crystal  symmetry  functional  remark  result
monoclinic Hg$_2$ZnTe$_3$  No. 9  r²SCAN+rVV10  -  BTE-calculated LTC along the a axis at 300 K using r2SCAN 0.59 W/m·K; lattice thermal conductivity along the b axis at 300 K (BTE, r2SCAN) 0.47 W/m·K; lattice thermal conductivity along the c axis at 300 K (BTE, r2SCAN) 0.62 W/m·K; phonon MFP at 50% of cumulative κ$_L$ at 300 K from the Boltzmann transport equation with r2SCAN 32.0 nm; average lattice thermal conductivity κ$_L$ at 300 K without isotope scattering (Boltzmann transport equation, r2SCAN) 0.57 W/m·K; proportion of heat-carrying phonon scattering due to four-phonon interactions in an r2SCAN BTE calculation at 300 K 32.8 %
MnPdO4  P21/c  r²SCAN  without scattering by spins  BTE-calculated LTC along the a axis at 300 K using r2SCAN 33.67 W/m·K; lattice thermal conductivity along the b axis at 300 K (BTE, r2SCAN) 25.32 W/m·K; lattice thermal conductivity along the c axis at 300 K (BTE, r2SCAN) 33.77 W/m·K; average lattice thermal conductivity κ$_L$ at 300 K without isotope scattering (Boltzmann transport equation, r2SCAN) 33.06 W/m·K; largest eigenvalue of κ$_{lat}$ (r2SCAN, phonon BTE, T = 300 K) 40.53 W/m·K
triclinic Sc$_4$Al$_4$O$_{11}$  No. 1  r²SCAN  -  BTE-calculated LTC along the a axis at 300 K using r2SCAN 9.59 W/m·K; lattice thermal conductivity along the b axis at 300 K (BTE, r2SCAN) 9.28 W/m·K; lattice thermal conductivity along the c axis at 300 K (BTE, r2SCAN) 8.87 W/m·K; phonon MFP at 50% of cumulative κ$_L$ at 300 K from the Boltzmann transport equation with r2SCAN 49.7 nm; average lattice thermal conductivity κ$_L$ at 300 K without isotope scattering (Boltzmann transport equation, r2SCAN) 9.25 W/m·K; proportion of heat-carrying phonon scattering due to four-phonon interactions in an r2SCAN BTE calculation at 300 K 6.0 %
tetragonal Al$_2$GeS  No. 122  r²SCAN  -  BTE-calculated LTC along the a axis at 300 K using r2SCAN 16.35 W/m·K; lattice thermal conductivity along the b axis at 300 K (BTE, r2SCAN) 16.35 W/m·K; lattice thermal conductivity along the c axis at 300 K (BTE, r2SCAN) 17.40 W/m·K; phonon MFP at 50% of cumulative κ$_L$ at 300 K from the Boltzmann transport equation with r2SCAN 146.9 nm; average lattice thermal conductivity κ$_L$ at 300 K without isotope scattering (Boltzmann transport equation, r2SCAN) 17.46 W/m·K; proportion of heat-carrying phonon scattering due to four-phonon interactions in an r2SCAN BTE calculation at 300 K 6.9 %
tetragonal Hg$_2$GeSe$_4$  No. 82  r²SCAN+rVV10  -  BTE-calculated LTC along the a axis at 300 K using r2SCAN 1.20 W/m·K; lattice thermal conductivity along the b axis at 300 K (BTE, r2SCAN) 1.20 W/m·K; lattice thermal conductivity along the c axis at 300 K (BTE, r2SCAN) 0.89 W/m·K; phonon MFP at 50% of cumulative κ$_L$ at 300 K from the Boltzmann transport equation with r2SCAN 65.3 nm; average lattice thermal conductivity κ$_L$ at 300 K without isotope scattering (Boltzmann transport equation, r2SCAN) 1.11 W/m·K; proportion of heat-carrying phonon scattering due to four-phonon interactions in an r2SCAN BTE calculation at 300 K 17.9 %
InGeO3  P-31m  r²SCAN  -  BTE-calculated LTC along the a axis at 300 K using r2SCAN 23.51 W/m·K; lattice thermal conductivity along the b axis at 300 K (BTE, r2SCAN) 23.51 W/m·K; lattice thermal conductivity along the c axis at 300 K (BTE, r2SCAN) 12.70 W/m·K; phonon MFP at 50% of cumulative κ$_L$ at 300 K from the Boltzmann transport equation with r2SCAN 227.4 nm; average lattice thermal conductivity κ$_L$ at 300 K without isotope scattering (Boltzmann transport equation, r2SCAN) 20.09 W/m·K; proportion of heat-carrying phonon scattering due to four-phonon interactions in an r2SCAN BTE calculation at 300 K 4.0 %
tetragonal CaMg$_3$GeN$_4$  No. 88  r²SCAN  -  BTE-calculated LTC along the a axis at 300 K using r2SCAN 4.66 W/m·K; lattice thermal conductivity along the b axis at 300 K (BTE, r2SCAN) 4.66 W/m·K; lattice thermal conductivity along the c axis at 300 K (BTE, r2SCAN) 4.29 W/m·K; phonon MFP at 50% of cumulative κ$_L$ at 300 K from the Boltzmann transport equation with r2SCAN 48.1 nm; average lattice thermal conductivity κ$_L$ at 300 K without isotope scattering (Boltzmann transport equation, r2SCAN) 4.57 W/m·K; proportion of heat-carrying phonon scattering due to four-phonon interactions in an r2SCAN BTE calculation at 300 K 5.2 %
CdSb2  P41212  r²SCAN+rVV10  -  BTE-calculated LTC along the a axis at 300 K using r2SCAN 2.72 W/m·K; lattice thermal conductivity along the b axis at 300 K (BTE, r2SCAN) 2.72 W/m·K; lattice thermal conductivity along the c axis at 300 K (BTE, r2SCAN) 2.21 W/m·K; phonon MFP at 50% of cumulative κ$_L$ at 300 K from the Boltzmann transport equation with r2SCAN 140.3 nm; average lattice thermal conductivity κ$_L$ at 300 K without isotope scattering (Boltzmann transport equation, r2SCAN) 2.57 W/m·K; proportion of heat-carrying phonon scattering due to four-phonon interactions in an r2SCAN BTE calculation at 300 K 13.0 %
Cd4SiSe6  Cc  r²SCAN+rVV10  -  BTE-calculated LTC along the a axis at 300 K using r2SCAN 1.00 W/m·K; lattice thermal conductivity along the b axis at 300 K (BTE, r2SCAN) 0.85 W/m·K; lattice thermal conductivity along the c axis at 300 K (BTE, r2SCAN) 1.03 W/m·K; phonon MFP at 50% of cumulative κ$_L$ at 300 K from the Boltzmann transport equation with r2SCAN 75.9 nm; average lattice thermal conductivity κ$_L$ at 300 K without isotope scattering (Boltzmann transport equation, r2SCAN) 0.98 W/m·K; proportion of heat-carrying phonon scattering due to four-phonon interactions in an r2SCAN BTE calculation at 300 K 22.9 %